{"compound": "NaBiPaS₄", "space_group": "Imma", "method": "r2SCAN+rVV10", "unit cell volume (28 atoms) [Å³]": 784.3}
{"compound": "Ti₂Cu₃", "space_group": "I4/mmm", "method": "EAM (force field)", "cell volume V [Å³]": 142.2, "number of formula units Z": 2, "volume per atom [Å³]": 14.22}
{"compound": "Li₂VF₄", "space_group": "Imma", "method": "r2SCAN+U", "unit-cell volume (Z = 4) [Å³]": 296.5}
{"compound": "LiSrPaSe₄", "space_group": "Imma", "method": "r2SCAN+rVV10", "unit-cell volume (28 atoms) [Å³]": 765.5}
{"compound": "Se", "space_group": "Pm3̄m", "method": "PBE+D3(BJ)", "volume of the unit cell [Å³]": 21.79, "number of atoms in the cell": 1}
{"compound": "LiRuIn₂", "space_group": "Fm3̄m", "method": "DFT (PBE)", "unit cell volume (Z = 4) [Å³]": 277.4, "volume per atom [Å³]": 17.34}
{"compound": "Be2Sn2P2BiSb", "space_group": "P1", "method": "DFT (r2SCAN)", "volume of the conventional unit cell [Å³]": 193.4, "number of formula units Z": 1, "volume per atom [Å³]": 24.18}
{"compound": "LiSc₄Ru₂", "space_group": "R3̄m", "method": "DFT (PBEsol)", "unit cell volume (hexagonal axes) [Å³]": 385.5, "number of formula units Z": 3, "volume per atom [Å³]": 18.36}
{"compound": "Cs₂SiP₂", "space_group": "Ibam", "method": "MACE-MPA-0+D3(BJ) (machine-learned potential)", "unit cell volume [Å³]": 626.8, "number of formula units Z": 4}
{"compound": "La8Bi2Te4SeS", "space_group": "C2/m", "method": "BEEF-vdW", "cell volume [Å³]": 1076, "number of atoms in the cell": 32}
{"compound": "Zr₂V₃Pt", "space_group": "P6₃/mmc", "method": "DFT (r2SCAN)", "volume of the conventional unit cell (Z = 2) [Å³]": 199.8, "volume per atom [Å³]": 16.65}
{"compound": "InSb", "space_group": "P4₂/mnm", "method": "DFT (r2SCAN)", "conventional cell volume [Å³]": 297.8, "number of formula units Z": 4}